Calculated properties

Calculations on RuPd₃Al₄ (Im3̄m) with GGA-PBEsol yield a mean linear thermal expansion coefficient at 300 K of 11.10 10⁻⁶/K, a mean Grüneisen parameter at 300 K of 2.217, a heat capacity at constant pressure at 300 K of 188.64 J/(mol K) and an entropy at 298.15 K of 234.32 J/(mol K).